- KSnSb [P3m1]: PBEsol+D3 unit cell volume (3 atoms) 103.8 Å³
- β-Co: DFT (r2SCAN) unit cell volume (4 atoms) 43.29 Å³, volume per atom 10.82 Å³
- Ag₂SrBaAs₂ [P-3m1, #164]: DFT (r2SCAN) unit cell volume (6 atoms) 158.0 Å³
- PdNiBa₂O₆ [P-3m1, #164]: DFT (r2SCAN) unit cell volume 140.8 Å³, number of formula units Z 1, volume per atom 14.08 Å³
- KBr [Pm-3m, #221]: DFT-LDA unit cell volume (2 atoms) 56.23 Å³
- ZnHg₂PbTe₄ [P-4m2, #115]: DFT (PBEsol) unit cell volume 282.6 Å³, number of formula units Z 1
- WNb₇Ti₂Se₁₆ [P-6m2, #187]: r2SCAN+rVV10 unit cell volume 536.4 Å³, number of atoms in the cell 26
- Y4RuIn [F-43m]: DFT (r2SCAN) unit cell volume 2544 Å³, number of atoms in the cell 96
- Cd3BiPAs2 [P-6m2]: DFT-LDA unit cell volume 200.2 Å³, number of formula units Z 1
- GeSe [P6₃/mmc, #194]: DFT-LDA unit cell volume 85.75 Å³, number of atoms in the cell 4
- In₂ZnSe₄ [Aem2, #39]: DFT (r2SCAN) unit cell volume 768.7 Å³, number of atoms in the cell 28
- AuKTe [Cmme, #67]: DFT (r2SCAN) unit cell volume 418.1 Å³, number of atoms in the cell 12, volume per atom 34.84 Å³
- InLaMgSr [P4mm, #99]: LAK unit cell volume 138.4 Å³, number of formula units Z 1, volume per atom 34.60 Å³
- ScCl₃ [P6₃/m, #176]: DFT (PBEsol) unit cell volume 217.9 Å³, number of atoms in the cell 8, volume per atom 27.23 Å³
- AlSr [Pm-3m, #221]: DFT-LDA unit cell volume 56.42 Å³, number of atoms in the cell 2
- ScZrPd2 [P4/mmm]: DFT (r2SCAN) unit cell volume 72.72 Å³, number of atoms in the cell 4, volume per atom 18.18 Å³
- Pt₂Rh [Cmcm, #63]: DFT (r2SCAN) unit cell volume 178.6 Å³, number of atoms in the cell 12, volume per atom 14.88 Å³
- La2SbO2 [I4/mmm]: DFT (r2SCAN) unit cell volume (Z = 2) 231.0 Å³
- Al₄CdP₄S [R3m, #160]: BEEF-vdW unit cell volume (hexagonal axes, 30 atoms) 651.7 Å³
- NbW2ReS8 [Pmm2]: r2SCAN+D3(BJ) unit cell volume 215.5 Å³, number of atoms in the cell 12, volume per atom 17.96 Å³
- ZrS [P6₃/mmc, #194]: MACE-MPA-0 (machine-learned potential) unit cell volume 70.86 Å³, number of formula units Z 2, volume per atom 17.72 Å³
- Hf₃La [Cmmm, #65]: hybrid DFT (HSE06) unit cell volume 202.2 Å³, number of atoms in the cell 8
- CoCuAl2 [P4/mmm]: MACE-MPA-0 (machine-learned potential) unit cell volume 49.09 Å³, number of atoms in the cell 4
- LiNbO3-type TiMgO₃ [R3c, #161]: DFT-LDA unit cell volume (hexagonal axes) 298.3 Å³, number of atoms in the cell 30
- rock-salt InSb [Fm-3m]: DFT (PBEsol) unit cell volume (8 atoms) 219.2 Å³, volume per atom 27.41 Å³
- IrPdNi2Si2 [P4mm]: DFT-LDA unit cell volume 72.23 Å³, number of atoms in the cell 6
- BeZnI₄ [I-4, #82]: r2SCAN+rVV10 unit cell volume 409.8 Å³, number of formula units Z 2
- LaYbSe3 [Cmcm]: SOGGA unit cell volume (Z = 4) 510.8 Å³
- Cu24As7PoS31I [Cm]: r2SCANh unit cell volume 2386 Å³, number of formula units Z 2
- NbO₂F [Cc, #9]: HSE06+D3(BJ) unit cell volume (Z = 4) 227.2 Å³
- Ge5Si3 [Cm]: DFT-LDA unit cell volume 343.2 Å³, number of atoms in the cell 16, volume per atom 21.45 Å³
- HfMoO₇Te [P2₁/m, #11]: r2SCAN+D4 unit cell volume 346.6 Å³, number of formula units Z 2